Calculated properties

Formula & Symmetry & Case & Theory & Electron work function [eV] \\
\hline
Zr2Ti3N5 & Immm & (010) surface, 4.4 Å film & SG4 & 2.43 \\
Ti2Re & P-3m1 & (0001) surface & r2SCAN & 3.57 \\
Os$_2$ScTa & Fm$\bar{3}$m & (331) face & r2SCAN & 4.12 \\
Fe$_9$HoSc$_2$ & R$\bar{3}$m & (01$\bar{1}$2) face & r2SCAN & 3.77 \\